Computed values

At the HSE06+SOC level, Ba2AuN (R-3m) shows an intrinsic S at 600 K of -316 μV K⁻¹ and an intrinsic S at 900 K of -245 μV K⁻¹. At the HSE06+SOC level, Tl2HgSnSe4 (I-42m) shows an undoped a-axis Seebeck coefficient at 600 K of 162 μV K⁻¹, an undoped a-axis Seebeck coefficient at 900 K of 66 μV K⁻¹, an intrinsic Seebeck coefficient along the c axis at 600 K of -450 μV K⁻¹ and an intrinsic Seebeck coefficient along the c axis at 900 K of -390 μV K⁻¹. According to r2SCAN+SOC, CaZnSi (P6_3/mmc) (remark: The undoped crystal's own electrons and holes change the coefficient by 10 μV/K or more up to 10²⁰ per cm³ at 300 K, up to 10²⁰ at 600 K and up to 10²⁰ at 900 K, and the second set's often at heavier doping and lower temperature too. Those values, of which some even have their sign reversed, hang on the overlap, and on giving electrons and holes the same relaxation time. r2SCAN can close a real gap. HSE06 gives these bands no gap) has an undoped a-axis Seebeck coefficient at 600 K of 2 μV K⁻¹, an undoped a-axis Seebeck coefficient at 900 K of 6 μV K⁻¹, an intrinsic Seebeck coefficient along the c axis at 300 K of -87 μV K⁻¹, an intrinsic Seebeck coefficient along the c axis at 600 K of -135 μV K⁻¹ and an intrinsic Seebeck coefficient along the c axis at 900 K of -154 μV K⁻¹. At the r2SCAN+SOC level, BiSbTe3 (P2_1/m) (remark: The undoped crystal's own electrons and holes change the coefficient by 10 μV/K or more up to 10¹⁸ per cm³ at 300 K, up to 10²⁰ at 600 K and up to 10²⁰ at 900 K, and the second set's often at heavier doping and lower temperature too. Those values, of which some even have their sign reversed, hang on the gap, and on giving electrons and holes the same relaxation time. r2SCAN usually makes a gap too narrow. HSE06 gives these bands a gap of 0.33 eV) shows a thermoelectric power of the undoped crystal along its lowest-resistivity direction at 300 K of -107 μV K⁻¹, a thermoelectric power of the undoped crystal along its lowest-resistivity direction at 600 K of -46 μV K⁻¹, a thermoelectric power of the undoped crystal along its lowest-resistivity direction at 900 K of -33 μV K⁻¹, a 300 K undoped thermopower along the axis of second-highest σ of -22 μV K⁻¹, a 600 K undoped thermopower along the axis of second-highest σ of -73 μV K⁻¹ and a 900 K undoped thermopower along the axis of second-highest σ of -74 μV K⁻¹. According to HSE06+SOC, LiBeP (P4/nmm) has an undoped a-axis Seebeck coefficient at 900 K of -60 μV K⁻¹. At the HSE06+SOC level, Ca3Ga5 (Cmcm) shows an intrinsic S at 600 K of 12 μV K⁻¹ and an intrinsic S at 900 K of 18 μV K⁻¹. According to HSE06+SOC, AgCuHgSiSe4 (I-4) has an intrinsic S at 600 K of -488 μV K⁻¹ and an intrinsic S at 900 K of -319 μV K⁻¹. According to r2SCAN+SOC, Sc2O2Te (I4/mmm) (remark: The undoped crystal's own electrons and holes change the coefficient by 10 μV/K or more up to 10¹⁹ per cm³ at 600 K and up to 10²⁰ at 900 K, and the second set's often at heavier doping and lower temperature too. Those values hang on the gap, and on giving electrons and holes the same relaxation time. r2SCAN usually makes a gap too narrow. HSE06 gives these bands a gap of 0.55 eV) has an undoped a-axis Seebeck coefficient at 300 K of 436 μV K⁻¹, an undoped a-axis Seebeck coefficient at 600 K of 266 μV K⁻¹, an undoped a-axis Seebeck coefficient at 900 K of 209 μV K⁻¹, an intrinsic Seebeck coefficient along the c axis at 300 K of 479 μV K⁻¹, an intrinsic Seebeck coefficient along the c axis at 600 K of 343 μV K⁻¹ and an intrinsic Seebeck coefficient along the c axis at 900 K of 282 μV K⁻¹. According to r2SCAN+SOC, TbPdAs (Pnma) (remark: The undoped crystal's own electrons and holes change the coefficient by 10 μV/K or more up to 10¹⁹ per cm³ at 300 K, up to 10²⁰ at 600 K and up to 10²⁰ at 900 K, and the second set's often at heavier doping and lower temperature too. Those values, of which some even have their sign reversed, hang on the overlap, and on giving electrons and holes the same relaxation time. r2SCAN can close a real gap. In the DFT code and without spin-orbit coupling, HSE06 gives these bands no gap) has an undoped a-axis Seebeck coefficient at 300 K of 63 μV K⁻¹, an undoped a-axis Seebeck coefficient at 600 K of -27 μV K⁻¹, an undoped a-axis Seebeck coefficient at 900 K of -62 μV K⁻¹, a Seebeck coefficient S_b of the undoped material at 300 K of 31 μV K⁻¹, a Seebeck coefficient S_b of the undoped material at 600 K of 26 μV K⁻¹ and a Seebeck coefficient S_b of the undoped material at 900 K of 16 μV K⁻¹. According to r2SCAN+SOC, RuSbAs (Pmn2_1) (remark: The undoped crystal's own electrons and holes change the coefficient by 10 μV/K or more up to 10¹⁹ per cm³ at 600 K and up to 10²⁰ at 900 K, and the second set's often at heavier doping and lower temperature too. Those values hang on the gap, and on giving electrons and holes the same relaxation time. r2SCAN usually makes a gap too narrow. HSE06 gives these bands a gap of 0.72 eV) has an intrinsic Seebeck coefficient along the c axis at 300 K of 407 μV K⁻¹, an intrinsic Seebeck coefficient along the c axis at 600 K of 255 μV K⁻¹ and an intrinsic Seebeck coefficient along the c axis at 900 K of 180 μV K⁻¹. At the r2SCAN+SOC level, BaLaAuTe3 (Cmcm) (remark: The undoped crystal's own electrons and holes change the coefficient by 10 μV/K or more up to 10¹⁸ per cm³ at 900 K, and the second set's often at heavier doping and lower temperature too. Those values hang on the gap, and on giving electrons and holes the same relaxation time. r2SCAN usually makes a gap too narrow. HSE06 gives these bands a gap of 1.17 eV) shows an intrinsic S at 600 K of 122 μV K⁻¹ and an intrinsic S at 900 K of 37 μV K⁻¹. At the r2SCAN+SOC level, NaLi5Sn4 (R3m) (remark: The undoped crystal's own electrons and holes change the coefficient by 10 μV/K or more up to 10²¹ per cm³ at 300 K, up to 10²¹ at 600 K and up to 10²¹ at 900 K, and the second set's often at heavier doping and lower temperature too. Those values, of which some even have their sign reversed, hang on the overlap, and on giving electrons and holes the same relaxation time. r2SCAN can close a real gap. HSE06 gives these bands no gap) shows an intrinsic S at 300 K of -11 μV K⁻¹, an intrinsic S at 600 K of -20 μV K⁻¹ and an intrinsic S at 900 K of -25 μV K⁻¹.